At the r2SCAN level, Ti2(PO4)3 (R-3c) shows a field gradient Vzz (Ti) of 0.62 ×10²¹ V/m², a field gradient's asymmetry (Ti) of 0.00, a quadrupole coupling size (Ti) of 3.69 MHz, a highest NQR line (Ti) of 0.790 MHz, a field gradient Vzz (P) of 0.66 ×10²¹ V/m² and a field gradient's asymmetry (P) of 0.04.